DFT results

According to r2SCAN, the 57Fe Mössbauer parameters of SrFeF<sub>5</sub> (#71) has a Fe isomer shift δ (vs. α-Fe) of 0.56 mm/s, a quadrupolar splitting for Fe of -1.07 mm/s, a main component V<sub>zz</sub> of the EFG tensor at Fe of -6.00 ×10²¹ V/m², an EFG asymmetry parameter η at the Fe site of 0.69 and a Fe spin moment (atomic sphere) of 3.98 μB.